r²SCAN+rVV10 gives TaAs(001) (I4₁md) deposited on MgCu₂(100) (Fd3̄m) a minimum distance across the interface d_min of 2.63 Å.
r²SCAN+rVV10 gives Co₂FeAl(110) (Fm3̄m) deposited on Ga₂AsP(100) (P4̄m2) [zincblende (110)] a minimum distance across the interface d_min of 2.17 Å and an interface dipole of 0.54 eV.
r²SCAN+rVV10 gives CuAl₂(211) (I4/mcm) deposited on LaTaO₄(011) (P2₁/c) a minimum distance across the interface d_min of 1.78 Å and an interface dipole of 0.59 eV.
r²SCAN+rVV10 predicts that Al(100) (Fm3̄m) deposited on CuInO₂(011̄2) (R3̄m) has a minimum distance across the interface d_min of 1.82 Å and an interface dipole of 0.286 eV.
r²SCAN+rVV10 predicts that Fd-3m Bi2Ru2O7(110) on F-43m SiC(110) has a minimum distance across the interface d_min of 1.33 Å and an interface dipole of -0.460 eV.
r²SCAN+rVV10 gives Rh₂P(110) (Fm3̄m) deposited on Cu₃NbS₄(110) (P4̄3m) a minimum distance across the interface d_min of 2.30 Å.
r²SCAN+rVV10 gives Ir(100) (Fm3̄m) deposited on KN₃(001) (I4/mcm) a minimum distance across the interface d_min of 2.00 Å and an interface dipole of 0.771 eV.
r²SCAN+rVV10 predicts that Hf₅Te₄(100) (I4/m) deposited on Au₂O₃(010) (Fdd2) has a minimum distance across the interface d_min of 1.84 Å and an interface dipole of -2.38 eV.
r²SCAN+rVV10 gives P63/mmc PtSb(10-10) on Pa-3 MgTe2(110) a minimum distance across the interface d_min of 2.69 Å and an interface dipole of -0.00775 eV.
r²SCAN+rVV10 gives V₂B₃(010) (Cmcm) deposited on FeAs₂(101) (Pnnm) a minimum distance across the interface d_min of 2.29 Å and an interface dipole of -0.45 eV.
r²SCAN+rVV10 gives HoRh(110) (Pm3̄m) deposited on AlAs(110) (F4̄3m) a minimum distance across the interface d_min of 2.46 Å and an interface dipole of -0.620 eV.
r²SCAN+rVV10 gives Zr₃AlN(010) (Cmcm) deposited on NbAs(001) (I4₁md) a minimum distance across the interface d_min of 2.91 Å.